Calculated properties

Task: estimate the r²SCAN result for CoTe (space group R3m) (remark: the magnetic order is undecided).
Answer: largest site-resolved magnetic moment 1.10 Bohr magnetons, Js 0.00 T, Fermi-level spin polarization magnitude 0.00 % and energy of the lowest non-ferromagnetic order relative to the ferromagnetic state -1 meV per magnetic atom

Task: estimate the r²SCAN result for AlMo3O6 (space group C2/m).
Answer: atomic volume 11.4 Å3/atom

Task: estimate the mTASK result for Cs3F6Y (space group Fm-3m).
Answer: electron effective mass 0.88 m₀

Task: estimate the r²SCAN result for N2NbTi (space group P4/mmm).
Answer: shear modulus μ 173 GPa, elastic modulus 437 GPa, Poisson's coefficient ν 0.27, calculated density 6.90 g/cm^3, modulus of hydrostatic compression 312 GPa and universal anisotropy 0.59

Q: What does r²SCAN give for NbTa2Ti (space group Fm-3m)?
A: The density of electronic states at εF is 1.40 per eV per atom.

Q: What does AM05 give for Ag3Cu2 (space group P4/nmm)?
A: The electronic DOS in a window of about ±0.2 eV centered on the Fermi energy is 0.276 states/eV per atom.

Q: What does HSE06 give for Sc2FeCuCo4C2 (space group I4/mmm) (remark: doubtful: the cells may be in different spin or electronic states, so their differences needn't come from the stated change)?
A: The ΔHf is 0.15 eV per atom.

Q: What does PBEsol give for CsLuSeTe (space group R3m)?
A: The lowest ω_opt(Γ) (< 0 if imaginary) is 52.15 cm⁻¹, the average electronic part of the relative permittivity is 6.685, the long-wavelength index of refraction (isotropic average) is 2.586 and the birefringence Δn (ne − no) is -0.310.

Task: estimate the r²SCAN result for UMoB4 (space group Cmmm).
Answer: main component Vzz of the EFG tensor at Mo 2.61 ×10²¹ V/m², EFG asymmetry (Mo) 0.76, absolute value of the nuclear quadrupole coupling constant of molybdenum 1.39 MHz and highest-frequency Mo NQR line 0.383 MHz

Q: What does r²SCAN give for ThGe (space group Fm-3m)?
A: The ΔHf is -0.92 eV per atom.

Q: What does HISS give for CrMo3TaZr (space group R3m)?
A: The lowest ω_opt(Γ) (< 0 if imaginary) is 141.6 cm⁻¹.

Q: What does r²SCAN give for K3LaO3 (space group Imma)?
A: The ΔE(VB1–VB2) is 0.00 eV.

Q: What does r2SCAN+rVV10 with HSE06 band edges give for antifluorite Ir2P(110) deposited on cubic La2Hf2O7(110) (remark: this method failed a lab check: a barrier's change between two metals on one substrate)?
A: The φBn is 2.52 eV and the φBp is 3.38 eV.

Task: estimate the r²SCAN result for the (10-1) facet of S5Ta3 (space group P1) (top layer a half layer of Ta, then 5 S).
Answer: WF 4.83 eV

Task: estimate the r²SCAN result for O6Sc2W (space group P321).
Answer: ΔHf -3.21 eV per atom

Task: estimate the r2SCAN+U result for Co3O7Zn (space group R-3).
Answer: average spin moment per Co atom including induced moments 1 Bohr magnetons

Q: What does PBEsol give for Au2LaTiZn (space group I-4m2)?
A: The C33 is 148.1 GPa, the C44 is 34.32 GPa and the ν_VRH is 0.398.

Q: What does r²SCAN give for MnCuAl (space group P4/nmm)?
A: The atomic volume is 13.1 Å3/atom.

Q: What does r²SCAN give for Mn2Pt5Al (space group Pbam)?
A: The atomic volume is 14.8 Å3/atom.

Task: estimate the r²SCAN result for YMg2Pd5 (space group I4/mmm).
Answer: shear modulus μ 50 GPa and elastic modulus 133 GPa

Q: What does PBEsol give for ordered Ba0.5Sr0.5NbO3 (space group Fm-3m) (under an applied pressure of 5 GPa)?
A: The atomic volume is 12.9 Å3/atom.

Task: estimate the r2SCAN+rVV10 result for DyNd2Se6Tl3 (space group C2/m) (remark: 4f levels left out).
Answer: convex hull distance ΔE_hull 2 meV atom⁻¹, calculated density 7.16 g/cm^3 and E_form (SOC) -1.556 eV per atom

Q: What does r2SCAN+rVV10 give for Ba2IrRuSi2 (space group P-4m2)?
A: The absorptive part of the interband relative permittivity at 0.5 eV is 11, the absorptive part of the interband relative permittivity at 0.75 eV is 17, the absorptive part of the interband relative permittivity at 1 eV is 16, the absorptive part of the interband relative permittivity at 1.25 eV is 19, the absorptive part of the interband relative permittivity at 1.5 eV is 15 and the absorptive part of the interband relative permittivity at 2 eV is 7.9.

Q: What does r²SCAN give for N2OZr2 (space group P1)?
A: The hole effective mass along a direction 14° from [110] is 1.0 m₀, the hole effective mass along a direction 8° from [011] is 2.0 m₀ and the hole effective mass along a direction 16° from [101] is 3.9 m₀.